First-principles data

When monoclinic potassium strontium protactinium sulfide K2SrPaS4 [No. 10] is calculated with r2SCAN+rVV10, the saturation magnetic polarisation Js is 0.052 T.
When TaNi2 on O-terminated diamond(001) is calculated with r2SCAN with HSE06 band edges (remark: this method failed its lab check), the Schottky barrier height for electrons is 3.65 eV and the Schottky barrier height for holes is 1.64 eV.